Simulation summary

Within r2SCAN, YPt3B (yttrium platinum boride) in P21/m is found to have an average Y Bader charge of 1.85 e, an average Pt Bader charge of -0.75 e and an average B Bader charge of 0.40 e.
Within HSE06 + SOC, the interface of Al0.9375Ga0.0625As0.5625P0.4375 with GaAs, coherently strained to (001)-oriented GaAs is found to have a conduction band offset (GaAs relative to Al0.9375Ga0.0625As0.5625P0.4375) of 0.085 eV, a valence band offset (Al0.9375Ga0.0625As0.5625P0.4375 relative to GaAs) of -0.695 eV, a calculated bandgap of Al0.9375Ga0.0625As0.5625P0.4375 of 1.914 eV and a calculated bandgap of GaAs of 1.304 eV.
Within HSE06, La3AuGa2 in P4/mmm (-2.25% biaxial strain in the (001) plane, other dimensions held) is found to have a lowest optical-branch frequency at the BZ center (negative for an imaginary mode) of 49.16 cm-1.
rock-salt GaTe in Fm-3m (at 300 K) was studied in r2SCAN, where its frequency ω at which the normalized cumulative κL reaches 50% equals 72 cm-1 and its frequency ω at which the normalized cumulative κL reaches 90% equals 100 cm-1.
Experiment gives ZrN (Fm-3m) a resistivity of 13.6 μΩ cm (rock-salt, bulk, approximate). rock-salt ZrN in Fm-3m was studied in PBEsol, where its electron-phonon resistivity at 300 K equals 11 μΩ·cm.
The (213) surface of YPS4 in I41/acd (ending in S (out of PS) over 2 S (out of Y2S2), S, 2 S, 2 Y (out of Y2S2), P (out of PS) and P3S3, from the bulk band edges) was studied in HSE06, where its surface EA equals 3.9 eV.
intermetallic Ba2AuZn in R3m was studied in r2SCAN+rVV10, where its shear modulus μ equals 5.4 GPa, its tensile modulus equals 14.8 GPa, its Poisson ratio (ν) equals 0.36, its mass per unit volume equals 5.74 g/cm^3, its B equals 15.6 GPa and its universal anisotropy index A^U equals 2.0.
Within HSE06 + SOC, valence-band holes in rhombohedral pyrochlore Zn2La3Sb3O14 is found to have a maximum PF/τ at 300 K of 13 ×10¹⁰ W/(m K² s), a maximum PF/τ at 600 K of 26 ×10¹⁰ W/(m K² s) and a maximum PF/τ at 900 K of 31 ×10¹⁰ W/(m K² s).
La3MnS6 (lanthanum manganese sulfide) in Cmc21 was studied in r2SCAN+rVV10, where its rms displacement u_rms of S along [100] at T = 298 K equals 0.118 Å, its b-axis RMS displacement of S at 298 K equals 0.116 Å and its rms thermal displacement of S atoms parallel to c at 298 K equals 0.111 Å.
Within r2SCAN, C18H12O4S4 in P-1 is found to have a r2SCAN gap without SOC of 2.34 eV.
the (100) ordered Mg0.25Hg0.75Se surface in P-43m (terminated by half a plane of Hg over 2 Se) was studied in r2SCAN+rVV10, where its surface energy per unit area equals 0.3 J m-2.
Within r2SCAN, intermetallic HfMnCo4 in F-43m is found to have a maximum on-site magnetic moment of 3.77 μB, a magnetisation μ0M of 1.44 T, an absolute spin polarisation at the Fermi level of 62 % and an energetic preference for ferromagnetism over the lowest-lying alternative ordering of 96 meV per magnetic atom.
K2PtC2O6 in C2/m was studied in r2SCAN, where its me* along b equals 0.33 m₀ and its electron effective mass me* along the c direction equals 2.9 m₀.
Within r2SCAN+rVV10, Cs2AuBr5 in I4mm is found to have an EFG Vzz (Cs) of 5.41 ×10²¹ V/m², an EFG asymmetry (Cs) of 0.16, a Cs quadrupolar coupling constant CQ (absolute value) of 0.449 MHz and a Cs NQR frequency ν_NQR (highest line) of 0.096 MHz.
Within r2SCAN, La4YN5 (lanthanum yttrium nitride) in I4 is found to have a B/G of 2.30, a longitudinal acoustic velocity of 5.44 km s⁻¹, a shear sound velocity of 2.85 km s⁻¹, a Debye sound velocity vD of 3.19 km s⁻¹, a ΘD of 363 K and a κ_min of 0.90 W m⁻¹ K⁻¹.
1L HfSe2 supported on Mo(110) was studied in r2SCAN+rVV10 with HSE06 band edges (remark: this method failed a lab check: a barrier's change between two contacts, against spectra), where its n-type Schottky barrier height equals 0.224 eV and its p-type Schottky barrier height equals 0.912 eV.
Within r2SCAN, InNbO4 in P2/c (at 300 K) is found to have an a-axis phonon thermal conductivity κph of 10 W m⁻¹ K⁻¹, a lattice thermal conductivity along the b axis of 6.8 W m⁻¹ K⁻¹ and a LTC along the c-axis of 12 W m⁻¹ K⁻¹.
NbCoZn in P-62m was studied in r2SCAN, where its N(EF) equals 0.42 per eV per atom.
Within r2SCAN, K2B2S7 in C2/c is found to have an n-type DOS effective mass of 3.2 m₀, a conduction-band effective DOS at 300 K of 1.4e+20 cm^-3, a spacing of the two lowest CBs of 0.10 eV, an effective mass of holes of 2.9 m₀, a valence-band density-of-states effective mass of 2.9 m₀ and a NV (300 K) of 1.2e+20 cm^-3.
Within r2SCAN, a (001) slab of Ba3Fe2PtO9 (barium iron platinum oxide) in C2/m (terminated by Fe2PtO6 over Ba3O3) is found to have a work function of 6.2 eV.
Within r2SCAN, CdNa2OTe in P4/mmm is found to have a cell volume per atom of 19 Å³ per atom.
CePa3C4 (cerium protactinium carbide) in P4/mmm was studied in r2SCAN+rVV10, where its shear modulus μ equals 76 GPa and its tensile modulus equals 197 GPa.
BaLa2Se4 (barium lanthanum selenide) in Cmcm (at T = 600 K) was studied in r2SCAN+rVV10, where its lattice thermal conductivity (kL) equals 0.70 W m⁻¹ K⁻¹, its isotope-pure lattice thermal conductivity (LTC) equals 0.70 W m⁻¹ K⁻¹, its lattice thermal conductivity at a grain size of 100 nm equals 0.64 W m⁻¹ K⁻¹, its phononic thermal diffusivity equals 0.55 mm²/s, its heat capacity at constant volume (Cv) equals 1.27 MJ/(m³ K) and its heat-capacity-weighted anharmonic phonon linewidth as a percentage of frequency equals 7.2.
Within r2SCAN+U, Rb4VF6 (rubidium vanadium fluoride) in R-3c is found to have a V–F nearest-neighbor distance of 2.11 Å and a Rb–F nearest-neighbor distance of 2.71 Å.